Computed values

- Y2Cu4ZnGe3 in P-4m2: DFT (r2SCAN) number of 4d electrons per yttrium atom in filled states 2.2, occupied Y 4d band center relative to the Fermi level -2.52 eV, number of 3d electrons per copper atom in filled states 9.7, occupied Cu 3d band center relative to the Fermi level -3.55 eV, number of 3d electrons per zinc atom in filled states 10, occupied Zn 3d band center relative to the Fermi level -7.51 eV